First-principles data

[r²SCAN] NiCo3Sb3S5 (space group R3): cell volume (hexagonal axes) = 590.0 Å³, number of formula units Z = 3
[PET-OMat-S (machine-learned potential)] hafnium tantalum niobium nitride HfTaNbN3 (space group P3m1): volume of the conventional unit cell (6 atoms) = 67.10 Å³, volume per atom = 11.18 Å³
[r²SCAN] Mo-Ir-Ga compound MoIr6Ga (space group P4/mmm): unit cell volume = 114.4 Å³, number of formula units Z = 1, volume per atom = 14.29 Å³
[HSE] Cu2ZnGeTe4 (space group I-4): unit cell volume (Z = 2) = 440.5 Å³, volume per atom = 27.53 Å³
[PET-OMat-S (machine-learned potential)] Au-Ag-Zn compound AuAg5Zn6 (space group Cmmm): volume of the unit cell (Z = 2) = 387.7 Å³, volume per atom = 16.15 Å³
[r²SCAN] Mg3Sb2 (space group P-3m1): unit cell volume (Z = 1) = 130.9 Å³, volume per atom = 26.18 Å³
[GGA-PBEsol] Ge4SnTe5 (space group R-3m): unit cell volume (hexagonal axes) = 801.8 Å³, number of atoms in the cell = 30, volume per atom = 26.73 Å³
[r²SCAN] magnesium zinc nickel oxide Mg2ZnNi3O6 (space group Pmmm): cell volume = 110.3 Å³, number of atoms in the cell = 12